When RhTlNa2O4 [P2/m] is calculated with r²SCAN shifted to the HSE06 gap, the index of refraction for 589 nm light polarized perpendicular to the bc-plane is 2.16, the refractive index at 589 nm for light polarized along b is 2.57 and the c-axis refractive index at 589 nm is 2.74.
We ran r²SCAN+rVV10 shifted to the HSE06 gap on GaC3NH12 [R3m] and found that its n⊥c (λ = 589 nm) is 1.60 and its c-axis refractive index at 589 nm is 1.59.
When PdMg2H4 [C2/c] is calculated with r²SCAN shifted to the HSE06 gap, the refractive index at 589 nm for light polarized along b is 2.60, the refractive index at 589 nm at 33° to the c axis is 2.65 and the index of refraction at 589 nm along a principal axis tilted 57° from a is 2.77.
When AlGa2Sb3 [I-4m2] is calculated with r²SCAN+rVV10 shifted to the HSE06 gap, the n⊥c (λ = 589 nm) is 4.54 and the c-axis refractive index at 589 nm is 4.53.
When Rb2Li2PaSe4 [C2/m] is calculated with r²SCAN+rVV10 shifted to the HSE06 gap, the refractive index at 589 nm at 4° to the c axis is 2.11, the 589 nm index of refraction with vibration direction approximately normal to (100) is 2.20 and the refractive index at 589 nm for light polarized along b is 2.22.
When TaCu2KSe4 [Ama2] is calculated with r²SCAN+rVV10 shifted to the HSE06 gap, the n (E ∥ a, λ = 589 nm) is 2.67, the refractive index at 589 nm for light polarized along b is 2.68 and the c-axis refractive index at 589 nm is 2.76.
We ran r²SCAN shifted to the HSE06 gap on SnO2 [Pnma] and found that its n (E ∥ a, λ = 589 nm) is 1.88, its refractive index at 589 nm for light polarized along b is 1.96 and its c-axis refractive index at 589 nm is 1.89. In experiments on SnO2 (cassiterite, P42/mnm), the refractive index is 2 (at 589 nm, in the basal plane, average over natural samples) and the refractive index is 2.097 (at 589 nm, along c).
We ran r²SCAN shifted to the HSE06 gap on AlZnCe3S7 [P6_3] and found that its n⊥c (λ = 589 nm) is 2.35 and its c-axis refractive index at 589 nm is 2.27.
We ran r²SCAN shifted to the HSE06 gap on K3Ag2HP4O14 [P-1] and found that its refractive index for 589 nm light polarised at an angle of 40° to the b-axis is 1.59, its refractive index at 589 nm at 28° to the c axis is 1.73 and its n (E ∥ a, λ = 589 nm) is 2.82.
We ran r²SCAN+rVV10 shifted to the HSE06 gap on C13H13N3O2 [P2_1] and found that its index of refraction at 589 nm along a principal axis tilted 32° from a is 1.84, its refractive index at 589 nm at 35° to the c axis is 1.95 and its refractive index at 589 nm for light polarized along b is 2.21.
We ran r²SCAN+rVV10 shifted to the HSE06 gap on PaEr3Tl3S8 [R-3m] and found that its n⊥c (λ = 589 nm) is 2.57 and its c-axis refractive index at 589 nm is 2.54.
We ran r²SCAN+U shifted to the HSE06 gap on Li2MnVP2O8 [P2_1/m] and found that its refractive index at 589 nm for light polarized along b is 1.70, its refractive index at 589 nm at 19° to the c axis is 1.71 and its index of refraction at 589 nm along a principal axis tilted 19° from a is 1.72.
When strontium pyrovanadate [P-1] is calculated with r²SCAN shifted to the HSE06 gap, the refractive index at 589 nm at 18° to the c axis is 1.97, the index of refraction at 589 nm along a principal axis tilted 54° from a is 2.03 and the refractive index for 589 nm light polarised at an angle of 29° to the b-axis is 2.04.
When PuEr2Na3S6 [C2/m] is calculated with r²SCAN shifted to the HSE06 gap, the index of refraction at 589 nm almost perpendicular to the ab-plane is 2.10, the index of refraction at 589 nm along a principal axis tilted 5° from a is 2.27 and the refractive index for 589 nm light polarised at an angle of 3° to the b-axis is 2.27.
We ran r²SCAN shifted to the HSE06 gap with spin–orbit coupling on AuBiOS [P2_1] and found that its refractive index at 589 nm at 49° to the c axis is 3.32, its refractive index at 589 nm for light polarized along b is 3.56 and its index of refraction at 589 nm along a principal axis tilted 41° from a is 3.72.
We ran r²SCAN+rVV10 shifted to the HSE06 gap on Ni2In-type rubidium sulfide [P6_3/mmc] and found that its n⊥c (λ = 589 nm) is 2.00 and its c-axis refractive index at 589 nm is 1.95.
We ran r²SCAN+U shifted to the HSE06 gap on Mn3CoMgO8 [R-3m] and found that its n⊥c (λ = 589 nm) is 2.55 and its c-axis refractive index at 589 nm is 2.24.
When YTaRh2Sb2 [Pmn21] is calculated with r²SCAN shifted to the HSE06 gap, the n (E ∥ a, λ = 589 nm) is 5.07, the refractive index at 589 nm for light polarized along b is 5.32 and the c-axis refractive index at 589 nm is 5.15.
When MoSeS [P-3m1] is calculated with r²SCAN+rVV10 shifted to the HSE06 gap, the n⊥c (λ = 589 nm) is 4.93 and the c-axis refractive index at 589 nm is 3.29.
We ran r²SCAN+U shifted to the HSE06 gap on BaCo2(PO4)2·H2O [C2] and found that its refractive index at 589 nm at 44° to the c axis is 1.69, its refractive index at 589 nm for light polarized along b is 1.70 and its index of refraction at 589 nm along a principal axis tilted 42° from a is 1.71.
When OsSr2Na3O6 [C2/m] is calculated with r²SCAN shifted to the HSE06 gap, the refractive index at 589 nm at 5° to the c axis is 1.96, the 589 nm index of refraction with vibration direction approximately normal to (100) is 1.99 and the refractive index at 589 nm for light polarized along b is 2.00.
When Cs2VI2Br4 [I4/mmm] is calculated with r²SCAN+U+rVV10 shifted to the HSE06 gap, the n⊥c (λ = 589 nm) is 2.16 and the c-axis refractive index at 589 nm is 1.70.
When Mg2FeAsO6 [R3] is calculated with r²SCAN+U shifted to the HSE06 gap, the n⊥c (λ = 589 nm) is 2.04 and the c-axis refractive index at 589 nm is 2.02.
We ran r²SCAN+U+rVV10 shifted to the HSE06 gap on chromium oxyhydroxide [R3m] and found that its n⊥c (λ = 589 nm) is 2.03 and its c-axis refractive index at 589 nm is 1.97. In experiments on CrO(OH) (phase not stated), the refractive index is 2.155 (at 589 nm, in the basal plane) and the refractive index is 1.975 (at 589 nm, along c).
We ran r²SCAN shifted to the HSE06 gap with spin–orbit coupling on C8H12BiCu2I5N4 [P-1] and found that its refractive index at 589 nm at 4° to the c axis is 2.17, its refractive index for 589 nm light polarised at an angle of 24° to the b-axis is 2.23 and its index of refraction at 589 nm along a principal axis tilted 15° from a is 2.52.
When GaK2RbI4 [P2/m] is calculated with r²SCAN+rVV10 shifted to the HSE06 gap, the refractive index at 589 nm at 30° to the c axis is 1.96, the index of refraction at 589 nm along a principal axis tilted 10° from a is 1.98 and the refractive index at 589 nm for light polarized along b is 1.98.
We ran r²SCAN shifted to the HSE06 gap on lithium antimonate [Pnna] and found that its n (E ∥ a, λ = 589 nm) is 1.91, its refractive index at 589 nm for light polarized along b is 1.83 and its c-axis refractive index at 589 nm is 1.87.
We ran r²SCAN shifted to the HSE06 gap on ordered CuI0.5Cl0.5 [I-42d] and found that its n⊥c (λ = 589 nm) is 2.27 and its c-axis refractive index at 589 nm is 2.28.
When K2NdErSe4 [P2/m] is calculated with r²SCAN+rVV10 shifted to the HSE06 gap, the refractive index along c* at a wavelength of 589 nm is 2.32, the refractive index at 589 nm for light polarized along b is 2.50 and the n (E ∥ a, λ = 589 nm) is 2.51.
When C12H10Hg [P2_1/c] is calculated with r²SCAN+rVV10 shifted to the HSE06 gap, the refractive index at 589 nm for light polarized along b is 1.85, the refractive index at 589 nm at 23° to the c axis is 1.88 and the index of refraction at 589 nm along a principal axis tilted 47° from a is 2.11.
When C28H26N2O4Ti [C2] is calculated with r²SCAN+rVV10 shifted to the HSE06 gap, the refractive index at 589 nm for light polarized along b is 1.80, the refractive index at 589 nm at 30° to the c axis is 1.84 and the index of refraction at 589 nm along a principal axis tilted 21° from a is 1.96.
When CeCsTe2 [P6_3/mmc] is calculated with r²SCAN+rVV10 shifted to the HSE06 gap, the n⊥c (λ = 589 nm) is 2.46 and the c-axis refractive index at 589 nm is 2.33.